Computed values

With PET-MAD-S 1.6 (machine-learned potential), we obtain for CuAu-ordered InGaSb2 (P-4m2) a unit cell volume of 127.7 Å³, a number of formula units Z of 1 and a volume per atom of 31.92 Å³.
Calculations on HfGeSi2O8 (Pm) with MACE-MPA-0 (machine-learned potential) yield a unit cell volume of 114.1 Å³ and a number of formula units Z of 1.
Calculations on wurtzite InN with PBE yield a unit cell volume (4 atoms) of 63.94 Å³.
With PET-MAD-S 1.6 (machine-learned potential), we obtain for Nb3Si2 (P4/mbm) a unit cell volume of 159.3 Å³, a number of atoms in the cell of 10 and a volume per atom of 15.93 Å³.
Calculations on AuSe (C2/m) with r2SCAN+D4 yield a unit cell volume of 425.6 Å³ and a number of formula units Z of 8.
With HSE06, we obtain for LaLuO2F2 (C2/c) a unit cell volume of 362.6 Å³ and a number of atoms in the cell of 24.
Calculations on LaMnF7 (P21/c) with r2SCAN+U yield a unit cell volume of 528.8 Å³ and a number of formula units Z of 4.
With r2SCAN+U+rVV10, we obtain for Rb2HgMnCl6 (Fm-3m) a unit cell volume (40 atoms) of 1084 Å³.
Calculations on AcCrAsF (P4/nmm) with r²SCAN yield a unit cell volume (Z = 2) of 159.1 Å³ and a volume per atom of 19.89 Å³.
Calculations on Cs2NO8I (I-4m2) with MACE-MPA-0 (machine-learned potential) yield a unit cell volume of 545.0 Å³ and a number of formula units Z of 2.
Calculations on Ta2WZrSe8 (P3m1) with optB88-vdW yield a unit cell volume (Z = 1) of 279.7 Å³.
Calculations on Cu2CoSiSe4 (Pmn21) with MACE-MPA-0 (machine-learned potential) (remark: not the ground state) yield a unit cell volume (Z = 2) of 338.6 Å³ and a volume per atom of 21.16 Å³.
Calculations on CrFeAs2 (P21/m) with r²SCAN yield a unit cell volume of 124.1 Å³ and a number of atoms in the cell of 8.
Calculations on Rh2O3(II)-type Ga2O3 with HSE06 yield a unit cell volume (Z = 4) of 187.3 Å³ and a volume per atom of 9.363 Å³.
Calculations on ordered Cd0.4Zn0.6Te0.1S0.3Se0.6 (Pm) with r²SCAN yield a unit cell volume (20 atoms) of 492.8 Å³.
With r²SCAN, we obtain for NbW3 (Cmcm) a unit cell volume (Z = 4) of 261.3 Å³.
Calculations on ordered Cd0.25Hg0.25Zn0.5Se (P3m1) with PBEsol yield a unit cell volume (8 atoms) of 202.8 Å³.
With HSE12s, we obtain for Zr3C2P (P63/mmc) a unit cell volume of 175.8 Å³ and a number of formula units Z of 2.
With SOGGA, we obtain for MgBeSe2 (P-4m2) a unit cell volume of 84.21 Å³ and a number of atoms in the cell of 4.
With PET-MAD-S 1.6 (machine-learned potential), we obtain for RbScF2BrCl (I4/mmm) a unit cell volume (24 atoms) of 584.3 Å³.
With HSE06, we obtain for Zr3Co4Ge2Si2 (Immm) a unit cell volume of 311.4 Å³, a number of atoms in the cell of 22 and a volume per atom of 14.15 Å³.
With r2SCAN+D3(BJ), we obtain for 3R-InSe a unit cell volume (hexagonal axes, 12 atoms) of 354.8 Å³ and a volume per atom of 29.57 Å³.
Calculations on Co5Ag3 (Cmmm) with N12 yield a unit cell volume (16 atoms) of 207.6 Å³.
With r²SCAN, we obtain for Cu2Zn3 (Fdd2) a unit cell volume (40 atoms) of 511.6 Å³ and a volume per atom of 12.79 Å³.